Simulation summary

1. RbLi₂Br₃ [Cmc2₁]: r2SCAN cell volume V 751.9 Å³, number of atoms in the cell 24
2. Ca2CrRuO6 [C2/m]: r2SCAN+U cell volume V 221.8 Å³, number of atoms in the cell 20
3. SrLa₅In₆ [Immm]: r2SCAN cell volume V (24 atoms) 751.9 Å³
4. TaSi [P2₁3]: rev-vdW-DF2 cell volume V 127.6 Å³, number of atoms in the cell 8